Sc4Ru2RhSn in R-3m was studied in r²SCAN, where its L* (CIELAB colour) equals 70, its CIELAB a* (+ red, − green) equals 4, its CIELAB b* (+ yellow, − blue) equals 2 and its CIELAB chroma C* equals 5.

Within r²SCAN, Y2Zn3Ga5 in Ibam is found to have an EFG V_zz (Y) of 3.63 ×10²¹ V/m² and an EFG asymmetry parameter η at the Y site of 0.03.